BaCo2As2 in I4/mmm, no. 139
functional: WC
remark: other calculations of this phase find no net moment
net magnetic moment: 0.71 μB/formula unit

FeRh3Al2 in P4/mmm, no. 123
functional: PBEsol+SOC
net magnetic moment: 4.09 μB/formula unit

LiAl2SiB3O10 in P-1, no. 2
functional: r2SCAN meta-GGA
net magnetic moment: 0.00 μB/formula unit

TiMn2S6 in P-3m1
functional: HSE06 hybrid DFT
net magnetic moment: 6.00 μB/formula unit

LiFeCr4Se8 in F-43m, no. 216
functional: r2SCAN meta-GGA
net magnetic moment: 7.0 μB/formula unit

CrCo10Cu4Sn5 in R-3m, no. 166
functional: GGA-PBE
remark: another spin order may be lower
net magnetic moment: 4.58 μB/formula unit

TlCu3S2 in C2/m, no. 12
functional: r2SCAN+rVV10
net magnetic moment: 0.00 μB/formula unit

CsCl-type zirconium cobalt
functional: GGA-PBEsol
net magnetic moment: 0.00 μB/formula unit